DFT results

compound, symmetry, system, functional, remark, polaron binding energy [eV]
Y2ZnS4, Pnma, self-trapped hole, DFT-r2SCAN, no self-trapped carrier was found, 0.00